compound & symmetry & case & functional & longest distance from O to its first shell of neighbours [Å] & change in volume [%] \\
\hline
RuO4 (ruthenium tetroxide) & C2/c, #15 & at 1.5 GPa & r2SCAN+D3(BJ) & 1.688 & -6.919 \\